DFT results

Compound & Symmetry & Functional & Result \\
\hline
MgPt$_{5}$P & P4/mmm, #123 & PBEsol + SOC & ħω_p 3.8 eV; root-mean-square Fermi velocity 0.44 ×10⁶ m/s; electronic density of states N(E$_{F}$) for both spin directions 0.45 per eV per atom; total e–ph coupling constant 0.25; transport e-ph coupling strength (λ$_{tr}$) 0.26; phonon energy at 50% of the integrated transport EPC strength λ$_{tr}$ 12 meV \\
NdCuAl$_{3}$ & I4mm, #107 & r2SCAN & ħω_p 4.6 eV; root-mean-square Fermi velocity 0.80 ×10⁶ m/s; electronic density of states N(E$_{F}$) for both spin directions 0.24 per eV per atom; total e–ph coupling constant 0.21; transport e-ph coupling strength (λ$_{tr}$) 0.22; phonon energy at 50% of the integrated transport EPC strength λ$_{tr}$ 16 meV \\
TaRh$_{2}$Zn & I4/mmm, #139 & r2SCAN & ħω_p 5.0 eV; root-mean-square Fermi velocity 0.70 ×10⁶ m/s; logarithmic moment ω$_{ln}$ of the Eliashberg function 14 meV; λ-weighted rms phonon frequency √⟨ω²⟩ 16 meV; λ⟨ω²⟩ 68 meV²; median phonon energy weighted by α²F(ω)/ω 15 meV \\
YAu$_{2}$Si$_{2}$ & I4/mmm, #139 & r2SCAN & ħω_p 5.0 eV; root-mean-square Fermi velocity 0.84 ×10⁶ m/s; electronic density of states N(E$_{F}$) for both spin directions 0.25 per eV per atom; total e–ph coupling constant 0.39; transport e-ph coupling strength (λ$_{tr}$) 0.40; phonon energy at 50% of the integrated transport EPC strength λ$_{tr}$ 11 meV \\
Hf$_{3}$N & P6$_{3}$22, #182 & r2SCAN & ħω_p 2.1 eV; root-mean-square Fermi velocity 0.36 ×10⁶ m/s; logarithmic moment ω$_{ln}$ of the Eliashberg function 14 meV; λ-weighted rms phonon frequency √⟨ω²⟩ 23 meV; λ⟨ω²⟩ 120 meV²; median phonon energy weighted by α²F(ω)/ω 12 meV \\
HfMoAs & P-62m & PBEsol + SOC & ħω_p 2.2 eV; root-mean-square Fermi velocity 0.28 ×10⁶ m/s; logarithmic moment ω$_{ln}$ of the Eliashberg function 17 meV; λ-weighted rms phonon frequency √⟨ω²⟩ 20 meV; λ⟨ω²⟩ 120 meV²; median phonon energy weighted by α²F(ω)/ω 19 meV \\
Zr$_{2}$Ni$_{7}$ & C2/m, #12 & r2SCAN & ħω_p 3.3 eV; root-mean-square Fermi velocity 0.27 ×10⁶ m/s; electronic density of states N(E$_{F}$) for both spin directions 0.71 per eV per atom; total e–ph coupling constant 0.22; transport e-ph coupling strength (λ$_{tr}$) 0.23; phonon energy at 50% of the integrated transport EPC strength λ$_{tr}$ 19 meV \\
Ir$_{2}$Si & Pnma, #62 & r2SCAN & ħω_p 3.3 eV; root-mean-square Fermi velocity 0.35 ×10⁶ m/s; electronic density of states N(E$_{F}$) for both spin directions 0.44 per eV per atom; total e–ph coupling constant 0.47; transport e-ph coupling strength (λ$_{tr}$) 0.44; phonon energy at 50% of the integrated transport EPC strength λ$_{tr}$ 14 meV \\
MgPtZn$_{2}$ & I4/mmm, #139 & r2SCAN & ħω_p,a 7.3 eV; ω$_{p}$ (E ∥ c) 5.4 eV \\
C15 TaCr$_{2}$ & - & r2SCAN & ħω_p 4.2 eV; root-mean-square Fermi velocity 0.32 ×10⁶ m/s; electronic density of states N(E$_{F}$) for both spin directions 0.91 per eV per atom; total e–ph coupling constant 0.77; transport e-ph coupling strength (λ$_{tr}$) 0.74; phonon energy at 50% of the integrated transport EPC strength λ$_{tr}$ 22 meV \\
Zr$_{3}$NbC$_{2}$N$_{2}$ & R$\bar{3}$m, #166 & r2SCAN & ħω_p 6.2 eV; root-mean-square Fermi velocity 0.77 ×10⁶ m/s; logarithmic moment ω$_{ln}$ of the Eliashberg function 31 meV; λ-weighted rms phonon frequency √⟨ω²⟩ 41 meV; λ⟨ω²⟩ 1200 meV²; median phonon energy weighted by α²F(ω)/ω 26 meV \\
Zr$_{5}$Sb$_{3}$As & P6$_{3}$/mcm, #193 & PBEsol + SOC & ħω_p,a 2.7 eV; ω$_{p}$ (E ∥ c) 3.7 eV \\
La$_{2}$IrIn$_{8}$ & P4/mmm, #123 & PBEsol + SOC & ħω_p,a 4.8 eV; ω$_{p}$ (E ∥ c) 2.9 eV \\
Sc4P3Se & Cmmm & r2SCAN & ħω_p 4.0 eV; root-mean-square Fermi velocity 0.71 ×10⁶ m/s; electronic density of states N(E$_{F}$) for both spin directions 0.23 per eV per atom; total e–ph coupling constant 0.18; transport e-ph coupling strength (λ$_{tr}$) 0.22; phonon energy at 50% of the integrated transport EPC strength λ$_{tr}$ 28 meV \\
LaRu$_{2}$GeN & Cmcm, #63 & r2SCAN & ħω_p 3.4 eV; root-mean-square Fermi velocity 0.40 ×10⁶ m/s; electronic density of states N(E$_{F}$) for both spin directions 0.47 per eV per atom; total e–ph coupling constant 0.39; transport e-ph coupling strength (λ$_{tr}$) 0.41; phonon energy at 50% of the integrated transport EPC strength λ$_{tr}$ 18 meV \\
Pt$_{2}$PdIn & P4/mmm, #123 & r2SCAN & ħω_p 5.0 eV; root-mean-square Fermi velocity 0.42 ×10⁶ m/s; electronic density of states N(E$_{F}$) for both spin directions 0.87 per eV per atom; total e–ph coupling constant 0.39; transport e-ph coupling strength (λ$_{tr}$) 0.41; phonon energy at 50% of the integrated transport EPC strength λ$_{tr}$ 10 meV \\